formula, symmetry, method, result
Cd3HgS4, "Amm2, orthorhombic", PBEsol, minimum optical phonon frequency ω_min at the Γ point (imaginary modes negative) 27.62 cm^-1; directionally averaged lattice thermal conductivity κ_L at room temperature 3.207 W/(m·K); average lattice thermal conductivity of the isotopically pure crystal at room temperature 3.275 W/(m·K)
YbBr2, Pbca, r2SCAN+rVV10, rms atomic displacement of ytterbium per Cartesian direction at 0 K 0.040 angstrom; rms atomic displacement of bromine per Cartesian direction at 0 K 0.049 angstrom
Ba2MgZnSb4, I-4m2, r2SCAN+rVV10, unscreened plasma frequency 3.20 eV; rms Fermi velocity ⟨v_F²⟩^(1/2) 10.4 ×10⁵ m/s; resistivity–mean free path product (ρλ) 59.7 ×10⁻¹⁶ Ω m²; lowest plasma frequency ω_p 0.38 eV; plasma frequency along the direction where it is highest 3.91 eV; ρλ product along the best axis 40.4 ×10⁻¹⁶ Ω m²
C26H20MnN10O4S2, "P-1, triclinic", r2SCAN+rVV10, VB1–VB2 splitting in the spin channel of the VBM 0.41 eV; ΔE to VB top of opposite spin 1.35 eV